DFT results

We ran r²SCAN+U on Fe3Ge2O8 (P21/c) (at 600 K) and found that its cubic-to-harmonic force ratio in percent at classical thermal displacements is 22, its 4ph percentage of the scattering rate of heat-carrying modes is 6 and its coherence contribution to lattice thermal conductivity in percent is 23.

When tetragonal Au2SrO4 (#88) (300 K) is calculated with r2SCAN meta-GGA, the cubic-to-harmonic force ratio in percent at classical thermal displacements is 14, the 4ph percentage of the scattering rate of heat-carrying modes is 5 and the coherence contribution to lattice thermal conductivity in percent is 1.

When rhombohedral In2FeBiO6 (#146) (300 K) is calculated with r²SCAN+U, the cubic-to-harmonic force ratio in percent at classical thermal displacements is 17, the 4ph percentage of the scattering rate of heat-carrying modes is 5 and the coherence contribution to lattice thermal conductivity in percent is 11.

When orthorhombic Tb2BaS4 (#62) (300 K) is calculated with r²SCAN+rVV10, the cubic-to-harmonic force ratio in percent at classical thermal displacements is 18, the 4ph percentage of the scattering rate of heat-carrying modes is 4 and the coherence contribution to lattice thermal conductivity in percent is 5.

We ran r2SCAN meta-GGA on tetragonal ordered Mg0.5Cd0.5SiAs2 (#82) (600 K) and found that its cubic-to-harmonic force ratio in percent at classical thermal displacements is 24, its 4ph percentage of the scattering rate of heat-carrying modes is 19 and its coherence contribution to lattice thermal conductivity in percent is 3.

When hexagonal CdSrOS (#186) (300 K) is calculated with r2SCAN meta-GGA, the cubic-to-harmonic force ratio in percent at classical thermal displacements is 23, the 4ph percentage of the scattering rate of heat-carrying modes is 10 and the coherence contribution to lattice thermal conductivity in percent is 2.

We ran r2SCAN meta-GGA on ZnBeO2 (I-42d) (at 300 K) and found that its cubic-to-harmonic force ratio in percent at classical thermal displacements is 16, its 4ph percentage of the scattering rate of heat-carrying modes is 4 and its coherence contribution to lattice thermal conductivity in percent is 1.

We ran r2SCAN meta-GGA on FeTeS (Pmn21) (at 300 K) and found that its cubic-to-harmonic force ratio in percent at classical thermal displacements is 11, its 4ph percentage of the scattering rate of heat-carrying modes is 2 and its coherence contribution to lattice thermal conductivity in percent is 0.00.